{"compound": "Ga3InPAs3 on GaAs at −0.4% strain, cation first", "method": "DFT-PBEsol", "magnitude of the barrier-layer strain ε_b [%]": 1.31}
{"compound": "cation-first AlP-on-Ga₃InAs₄ heterojunction at a strain of +0%", "method": "DFT-PBEsol", "magnitude of the barrier-layer strain ε_b [%]": 5.43}